{"formula": "hexagonal Rb4Na2PAs", "sg": "P-6m2, no. 187", "xc": "r²SCAN", "computed lowest direct bandgap [eV]": 0.567}
{"formula": "trigonal MgCd3Te4", "sg": "P3m1, no. 156", "case": "in the MgZn3Te4 lattice", "xc": "evGW0@r²SCAN", "computed lowest direct bandgap [eV]": 2.702}
{"formula": "rhombohedral As2SSe2", "sg": "R-3m, no. 166", "case": "(0001)-plane biaxial strain: -2.25%", "xc": "rev-vdW-DF2", "computed lowest direct bandgap [eV]": 0.530}
{"formula": "rhombohedral Sc5CuSe6S2", "sg": "R3m, no. 160", "case": "(0001)-plane biaxial strain: +1%", "xc": "HSE", "computed lowest direct bandgap [eV]": 1.961, "elastic strain energy [meV/atom]": 1.400, "direction-averaged in-plane stress σ_ip (positive for tension) [GPa]": 1.015}